CsSnI3 [P4/mbm]
functional: r²SCAN+rVV10
magnetic moment: 0.00 μB per atom